Crystal	Symmetry	Case	Functional	Remark	Work function φ [eV]	experimental value
CdIn4Sb4Se	R3m	(0001) surface, ending in Cd over Se	r2SCAN+rVV10	-	3.13	-
CrTiHfN₃	P3m1	(11-20) surface plane, t_film = 7.7 Å	GGA-PBEsol	not the ground state	3.49	-
Nb3Pd	Cmmm	(010) surface, 8.7 Å film	TASK	-	3.90	-
Sc₃CO₂	Immm	(103) surface plane	r²SCAN	-	1.86	-
Cu₃SbSe₄	I-42m	(110) surface plane, a half-occupied layer of Se termination above CuSbSe₂	r²SCAN	-	5.23	-
AuAl₂	-	(311) film, thickness of about 13 Å, with substitution of the outermost Al by Ga	r²SCAN	-	4.75	-
RuIn2	P4/mmm	(211) surface	r²SCAN	-	4.37	-
CuMn3(PO4)4	Pm	(010) surface, ending in 2 O over CuMnP2O4	r²SCAN	-	7.70	-
YNiB4	I4/mmm	(110) surface, ending in Ni over B	r²SCAN	-	4.57	-
Nb3Ru5B2	P4/mbm	(100) surface, ending in Nb over Ru	r²SCAN	-	4.52	-
Cs₂Au₃	Immm	(105) surface plane	r2SCAN+rVV10	-	2.64	-
tetragonal Fe2B	I4/mcm	(332) surface	RPBE	-	4.57	Fe2B (I4/mcm): work function = 3.3 eV
Ni₂SnTe₂	P6₃/mmc	sheet, 1 layer thick	r2SCAN+D3(BJ)	-	5.08	-
Ta₃W	Immm	(015) surface plane	r²SCAN	-	4.07	-
ScPd	Cmcm	(110) surface plane, t_film = 9.4 Å	LDA	-	3.03	-
Sc4Co2Au	R-3m	(0001) surface, 21.3 Å film	GGA-PBEsol	-	2.75	-
ZrCoGa	P-62m	(11-20) surface plane, a half-occupied layer of Ga termination above 2 Ga	r²SCAN	-	4.35	-
NbPt₃	I4/mmm	(114) surface plane	r²SCAN	-	4.89	-
Au₃In₂Sb	Cmcm	(010) surface plane, t_film = 11.1 Å	HSE06	-	4.21	-
TmNiC₂	Amm2	(011) surface plane, a half-occupied layer of Tm termination above Ni	r²SCAN	-	2.53	-
Cu₂ZnGeTe₂S₂	Fmm2	(001) surface plane, a half-occupied layer of Cu termination above 2 S	r²SCAN	-	4.87	-
TaNb₂W₃	P4/mmm	(101) surface plane, t_film = 12.2 Å	HSE06	-	3.73	-
CrRu3	P-6m2	(11-20) surface, 4.0 Å film	r²SCAN	-	4.35	-
Fe₅Al₄Si	P4/mmm	(105) surface plane, Fe₅Al₄Si termination above Fe₅Al₄Si	r²SCAN	-	4.58	-
ScZrS	P4/nmm	(100) surface, 3.6 Å film	GGA-PBEsol	-	3.33	-
Zr₅CuSb₃	P6₃/mcm	(21-30) surface plane	r²SCAN	-	3.99	-
Rh₂AgSi	P4/mmm	(110) surface plane, t_film = 6.1 Å	HSE06	-	4.98	-
CaHg₈	I4/mmm	(411) surface plane	r²SCAN	-	3.79	-
L21 Ni₂NbSn	-	(111) surface plane, a half-occupied layer of Sn termination above Ni	r²SCAN	-	4.82	-
Tc5Si3	I4/mcm	(321) surface	r²SCAN	-	4.58	-
Nb₆Mo₅Ge	Immm	(001) surface plane, t_film = 20.3 Å	r²SCAN	-	4.76	-
Mn₂NiAu	I4/mmm	(112) surface plane	r²SCAN	-	4.33	-